HSE06, as a correction to r²SCAN+rVV10 run on Zn2Si2AsP3 (1 1 -1) in No. 5 (remark: about 0.5 eV less on a face of like energy) finished: HSE06 depth of the valence band maximum below the vacuum level = 5.74 eV, surface electron affinity (EA) from the HSE06 hybrid functional = 3.87 eV
HSE06, as a correction to r²SCAN+rVV10 run on Ca2Ti3O8 in C2/m, (31-1) surface finished: HSE06 depth of the valence band maximum below the vacuum level = 7.58 eV, surface electron affinity (EA) from the HSE06 hybrid functional = 3.15 eV
HSE06, as a correction to r²SCAN+rVV10 run on zinc-blende BeS (1 1 0) in No. 216, atoms: as cut finished: HSE06 depth of the valence band maximum below the vacuum level = 6.13 eV, surface electron affinity (EA) from the HSE06 hybrid functional = 2.05 eV